Simulation summary

compound & space group & case & functional & migration barrier Em in the [0 1 0] direction [eV] & Em in the (2 0 -1) plane (upper bound) [eV] & upper bound on the 3D migration barrier [eV] \\
\hline
Al2O3 & C2/m, No. 12 & Pt_i diffusion, θ-phase, doubly positive & DFT-r2SCAN & 1.11 & 2.58 & 2.64 \\